Calculated properties

When ordered W0.5Mo0.5O3 in P21/c is calculated with r²SCAN, the number of electrons in occupied 5d states per W atom is 3.0, the W 5d-band center vs. VBM (occupied states) is -4.31 eV, the number of electrons in occupied 4d states per Mo atom is 3.3, the Mo 4d-band center vs. VBM (occupied states) is -4.37 eV, the number of electrons in occupied 2p states per O atom is 4.8 and the O 2p-band center vs. VBM (occupied states) is -2.55 eV.
When MnZr2TaO8 in C2/m is calculated with r²SCAN+U, the number of electrons in occupied 3d states per Mn atom is 4.9, the Mn 3d-band center vs. VBM (occupied states) is -3.57 eV, the number of electrons in occupied 4d states per Zr atom is 1.7, the Zr 4d-band center vs. VBM (occupied states) is -3.83 eV, the number of electrons in occupied 5d states per Ta atom is 2.3 and the Ta 5d-band center vs. VBM (occupied states) is -4.36 eV.
We ran r²SCAN on Zr2NiGe2 in C2/m and found that its number of electrons in occupied 4d states per Zr atom is 3.1, its occupied Zr 4d band center relative to the Fermi level is -2.29 eV, its number of electrons in occupied 3d states per Ni atom is 8.9, its occupied Ni 3d band center relative to the Fermi level is -2.38 eV, its number of electrons in occupied 4s states per Ge atom is 1.3 and its occupied Ge 4s band center relative to the Fermi level is -9.46 eV.
We ran r²SCAN on ScMgAu in P63/mmc and found that its number of electrons in occupied 3d states per Sc atom is 2.1, its occupied Sc 3d band center relative to the Fermi level is -1.87 eV, its number of electrons in occupied 5d states per Au atom is 9.6 and its occupied Au 5d band center relative to the Fermi level is -5.10 eV.
When Ag4ZnF7 in C2/m is calculated with r²SCAN, the number of electrons in occupied 4d states per Ag atom is 9.7, the occupied Ag 4d band center relative to the Fermi level is -1.73 eV, the number of electrons in occupied 3d states per Zn atom is 9.9, the occupied Zn 3d band center relative to the Fermi level is -3.91 eV, the number of electrons in occupied 2p states per F atom is 5.7 and the occupied F 2p band center relative to the Fermi level is -3.74 eV.
We ran r²SCAN+U on T′-Eu2CuO4 and found that its number of electrons in occupied 5d states per Eu atom is 1.2, its Eu 5d-band center vs. VBM (occupied states) is -2.97 eV, its number of electrons in occupied 4f states per Eu atom is 6.2, its Eu 4f-band center vs. VBM (occupied states) is -1.04 eV, its number of electrons in occupied 3d states per Cu atom is 9.2 and its Cu 3d-band center vs. VBM (occupied states) is -4.38 eV.
We ran r²SCAN+U on Cs2NpO2(SO4)2 in P21/c and found that its number of electrons in occupied 3p states per S atom is 1.2, its S 3p-band center vs. VBM (occupied states) is -5.90 eV, its number of electrons in occupied 2p states per O atom is 4.7 and its O 2p-band center vs. VBM (occupied states) is -2.66 eV.
When LaY2Te3 in P-3m1 is calculated with r²SCAN+rVV10, the number of electrons in occupied 5p states per Te atom is 4.5 and the occupied Te 5p band center relative to the Fermi level is -4.46 eV.